Calculated properties

Crystal	Space group	Method	Unit cell volume (12 atoms) [Å³]
antifluorite Li2Se	Fm-3m	DFT-LDA	203.3